{"compound": "CaCoSi", "space_group": "P4/nmm", "method": "r²SCAN", "conventional cell volume [Å³]": 109.1, "number of atoms in the cell": 6}
{"compound": "InGa3Al2P6", "space_group": "P3m1", "method": "PBEsol", "conventional cell volume (Z = 1) [Å³]": 252.7}
{"compound": "ordered Sr0.5Ca0.5MoO4", "space_group": "I-4", "method": "r²SCAN", "conventional cell volume (24 atoms) [Å³]": 332.3}
{"compound": "Co4AgSn5", "space_group": "P4/mmm", "method": "HSE06", "remark": "doubtful", "conventional cell volume [Å³]": 196.8, "number of atoms in the cell": 10}
{"compound": "TcO2", "space_group": "P4_2/mnm", "method": "PBE", "conventional cell volume [Å³]": 65.20, "number of atoms in the cell": 6}
{"compound": "B2 CdY", "space_group": "Pm-3m", "method": "PET-MAD-S 1.6 (machine-learned potential)", "conventional cell volume (Z = 1) [Å³]": 52.21, "volume per atom [Å³]": 26.11}
{"compound": "LaMgRu", "space_group": "Cmce", "method": "r²SCAN", "conventional cell volume [Å³]": 578.2, "number of atoms in the cell": 24, "volume per atom [Å³]": 24.09}
{"compound": "Na9Ba4O", "space_group": "R3", "method": "PBEsol", "conventional cell volume (hexagonal axes, 42 atoms) [Å³]": 1755}
{"compound": "SrPdSb2O6", "space_group": "R3", "method": "PBEsol", "remark": "doubtful: two programs disagree under PBEsol", "conventional cell volume (hexagonal axes) [Å³]": 434.4, "number of formula units Z": 3}
{"compound": "MnNiAu", "space_group": "Imm2", "method": "r²SCAN", "conventional cell volume (6 atoms) [Å³]": 84.78, "volume per atom [Å³]": 14.13}
{"compound": "BeAl4Te7", "space_group": "P2_1", "method": "HSEsol", "conventional cell volume (Z = 2) [Å³]": 704.6}
{"compound": "SrCaCuO2F2", "space_group": "Cmcm", "method": "HSE06", "conventional cell volume [Å³]": 377.2, "number of atoms in the cell": 28}
{"compound": "(C3H7N2S3)(SCN)", "space_group": "P1", "method": "r2SCAN+D4", "conventional cell volume [Å³]": 250.9, "number of formula units Z": 1}
{"compound": "Hf3SbN", "space_group": "Cmcm", "method": "r2SCAN+rVV10", "conventional cell volume (Z = 4) [Å³]": 346.0}
{"compound": "Sc2Mg", "space_group": "Cmcm", "method": "PBEsol", "conventional cell volume (12 atoms) [Å³]": 275.9}
{"compound": "ZrTi2N3", "space_group": "P-3m1", "method": "SevenNet-0 (machine-learned potential)", "conventional cell volume [Å³]": 62.96, "number of formula units Z": 1}
{"compound": "CrF3", "space_group": "R-3c", "method": "r2SCAN+rVV10", "conventional cell volume (hexagonal axes, 24 atoms) [Å³]": 270.7}
{"compound": "MgPdGa", "space_group": "Pnma", "method": "PBEsol", "conventional cell volume (12 atoms) [Å³]": 194.9}
{"compound": "Ag2Al3", "space_group": "P-3m1", "method": "MACE-MPA-0 (machine-learned potential)", "conventional cell volume [Å³]": 91.94, "number of formula units Z": 1, "volume per atom [Å³]": 18.39}
{"compound": "TaHfWMo", "space_group": "F-43m", "method": "MS2", "conventional cell volume (Z = 4) [Å³]": 272.0}
{"compound": "Mo3S4", "space_group": "P-1", "method": "r²SCAN", "conventional cell volume [Å³]": 227.5, "number of formula units Z": 2}
{"compound": "AuRhTe2", "space_group": "R-3m", "method": "AM05", "conventional cell volume (hexagonal axes) [Å³]": 319.4, "number of atoms in the cell": 12}
{"compound": "Bi3GaO6", "space_group": "P21/c", "method": "SevenNet-l3i5 (machine-learned potential)", "conventional cell volume [Å³]": 286.3, "number of atoms in the cell": 20, "volume per atom [Å³]": 14.31}
{"compound": "Nb3SiC", "space_group": "Cmcm", "method": "r²SCAN", "conventional cell volume (Z = 4) [Å³]": 288.0}